Computed values

AgAu6Zn2 (space group C2/m) / DFT-r2SCAN / second-order elastic constant C44 36.5 GPa / second-order elastic constant C55 23.3 GPa / second-order elastic constant C66 22.1 GPa / second-order elastic constant C15 18.6 GPa / second-order elastic constant C25 11.8 GPa / second-order elastic constant C35 -19.4 GPa
AgAlGeTe4 (space group No. 82) / r²SCAN+rVV10 and r²SCAN / electron polaron coupling constant α 0.259 / polaron binding energy for electrons 5.9 meV / e⁻ polaron eff. mass 0.40 mₑ / αh 0.272 / hole-polaron binding energy Eb 6.1 meV / polaron effective mass mp* (holes) 0.44 mₑ
BaGa2O7Sb2 (space group No. 155), conduction-band electrons / r²SCAN+SOC / Seebeck coefficient at room temperature and a carrier concentration of 1e+18 cm⁻³ -611 μV/K / Seebeck coefficient at room temperature and a carrier concentration of 1e+19 cm⁻³ -413 μV/K / Seebeck coefficient at room temperature and a carrier concentration of 1e+20 cm⁻³ -216 μV/K / Seebeck coefficient at room temperature and a carrier concentration of 1e+21 cm⁻³ -47 μV/K
La2Zr2O7 (space group C2/m) / DFT-r2SCAN / La-projected mean phonon frequency 141 cm-1 / Zr-projected mean phonon frequency 240 cm-1 / O-projected mean phonon frequency 377 cm-1
Al2BaO6Zr (space group No. 14), 5 GPa / DFT-PBEsol (remark: doubtful) / average electron effective mass 0.51 mₑ
InSe3 (space group No. 1) / G0W0 with spin-orbit coupling / calculated VBM–CBM gap 1.60 eV
ordered PtI1.25Br0.75 (space group No. 1) / DFT-PBEsol (remark: doubtful) / static k value 11.7
BaMg4Ag (space group Pmma) / r²SCAN, from the optical spectrum / ħω_p (Drude) 3.98 eV